Simulation summary

At the DFT (r2SCAN) level, post-aragonite SrCO₃ (space group #59) (remark: has imaginary modes) shows a most imaginary phonon frequency of -65 cm⁻¹, a high-frequency edge of the phonon DOS of 1557 cm⁻¹ and a zone-center wavenumber νLO of the highest longitudinal mode of 1557 cm⁻¹. According to r²SCAN with HSE06 band edges, H in an interstitial position in orthorhombic YBO₂Se (space group #36) has a (+/−) defect level above the top of the valence band of 1.21 eV and a (+/−) defect level below the bottom of the conduction band of 2.07 eV. At the r²SCAN+U level, La3Mo2O10 (space group P1) shows a formation energy per atom of -3.0 eV per atom. At the r²SCAN with spin–orbit coupling level, stannite Cu₂HgSiTe₄ (space group #121) shows a VB split-off energy of 0.52 eV, a valence-band spin splitting of 2 meV, a spin-splitting parameter α of the valence band of 0.19 eV Å, a spin-splitting energy ΔE (CB) of 36 meV and a spin-splitting parameter α of the conduction band of 0.97 eV Å. According to hybrid DFT (HSE06), C28H24N2O4S4 (space group P-1) has a computed Eg of 1.7 eV. At the DFT (r2SCAN) level, kesterite Cu₂BeSnSe₄ (at T = 300 K) shows a 50% thermal conductivity accumulation frequency of 35 cm⁻¹ and a 90% thermal conductivity accumulation frequency of 61 cm⁻¹. According to r²SCAN+rVV10 with HSE06 band edges, tetragonal Cu₂ZnSiTe₄(001) covered by cubic ZrIr₃(100) (remark: this method failed a lab check: a barrier's change between two metals on one substrate) has a Schottky barrier height for electrons of 0.653 eV and a Schottky barrier height for holes of 0.225 eV. According to DFT (r2SCAN), Cs2ZrGe2O7 (space group C2/c) has a formation energy per atom of -2.4 eV per atom. According to hybrid DFT (HSE06), Au7Sn (space group Fm-3m) has a lowest zone-center optical phonon frequency (negative if imaginary) of 35.01 cm⁻¹. According to DFT (r2SCAN), Y3GaS6 (space group Cmc21) has a stiffness coefficient c44 of 25.3 GPa, a stiffness coefficient c55 of 27.0 GPa and a stiffness coefficient c66 of 24.7 GPa. At the r²SCAN+U level, monoclinic V(PO₄)(OH) (space group #15) shows a magnetic moment at the V site of 0.83 Bohr magnetons. At the r²SCAN+U level, cubic perovskite LaNiO₃ shows a g(EF) of 0.11 per eV per atom. At the r²SCAN+U+rVV10 level, triclinic K₂PbCrCl₆ (space group #2) shows a hole mass along an axis tilted 19° from [101] of 2.1 m0 and a hole mass mh at 11° off the b-axis of 4.3 m0. At the r²SCAN with HSE06 band edges level, O vacancy in ε-Ag2V4O11 (space group C2/m) (site 4i at 0.18 0 0.02) (remark: further charges may be stable) shows a number of singly occupied orbitals in the +2 charge state of 0.00 and a number of singly occupied orbitals in the +1 charge state of 1. According to DFT (r2SCAN), tetragonal BaZn₂Al₂ (space group #139) has a mean Bader basin volume V_Bader of Ba of 26.2 Å^3, a mean Bader basin volume V_Bader of Zn of 24.3 Å^3 and a mean Bader basin volume V_Bader of Al of 18.1 Å^3. At the DFT (r2SCAN) level, orthorhombic In₂Al₂PSb₃ (space group #25) shows a directional harmonic mean hole mass ⟨1/mh*⟩⁻¹ of 0.146 m0.